Calculated properties

| Formula | Space group | Method | Remark | Result |
|---|---|---|---|---|
| K2BaNpO5 | Immm | r²SCAN+U | - | magnetic moment per formula unit 0.00 μB |
| CsZn₂(BO₃)F₂ | #155 | hybrid DFT (HSE06) | - | total spin moment 0.00 μB per formula unit |
| La₅Mo₂O₁₂ | #5 | r²SCAN+U | - | net magnetic moment 0.00 μB per formula unit |
| FeAlGe | I4mm | r²SCAN+SOC | other calculations of this phase find no net moment | total magnetic moment 1.00 μB/formula unit |
| CdInGaS₄ | #160 | HSE06+D3 | - | magnetic moment 0.00 μB per formula unit |
| Hf₃GeC₂ | #166 | DFT (r2SCAN) | - | net moment 0.00 μB per formula unit |
| MnCu₂Al Heusler alloy | #225 | r²SCAN+SOC | - | net moment 3.84 μB per formula unit |
| CaLaFe2O6 | Fm-3m | optB88-vdW | another spin order may be lower | magnetic moment 6.16 μB per formula unit |
| Sr₅Sn₂ | #72 | DFT (r2SCAN) | - | total spin moment 0.00 μB/formula unit |
| Ti₂MnFeRuCu | #129 | DFT (r2SCAN) | - | magnetic moment 0.56 μB/formula unit |
| ScAlNb₂Te₆ | #14 | r²SCAN+rVV10 | the magnetic order is undecided | total spin moment 0.28 μB/formula unit |
| MnAl₂HfO₆ | #146 | DFT (r2SCAN) | not the ground state | total magnetic moment per formula unit 5.0 μB |